With DFT (r2SCAN), we obtain for La2Ti4O11 (P21) a unit-cell volume (Z = 2) of 391.7 Å³.